DFT results

| crystal | space group | functional | result |
|---|---|---|---|
| cubic HfMnIrSn | #216 | BLYP | cell volume 274.8 Å³; number of formula units Z 4 |
| trigonal ScTi₂N₃ | #164 | GGA-PBEsol | unit cell volume (6 atoms) 58.87 Å³; volume per atom 9.812 Å³ |
| monoclinic CuFeSe₂O₈ | #12 | PBE+U | cell volume 314.6 Å³; number of formula units Z 2 |
| TaZrAl4 | F-43m | vdW-DF2 | conventional cell volume (24 atoms) 418.8 Å³; volume per atom 17.45 Å³ |
| tetragonal KLaTi₂O₆ | #123 | GGA-PBEsol | unit cell volume 118.1 Å³; number of atoms in the cell 10; volume per atom 11.81 Å³ |
| Cu5AgAl2 | Pbam | r²SCAN | unit cell volume 205.8 Å³; number of atoms in the cell 16 |
| tetragonal Ru₅GaGe₄ | #123 | r²SCAN | unit cell volume (10 atoms) 135.7 Å³; volume per atom 13.57 Å³ |
| HfO2 | P42/nmc | GGA-PBEsol | unit-cell volume 65.73 Å³; number of atoms in the cell 6; volume per atom 10.96 Å³ |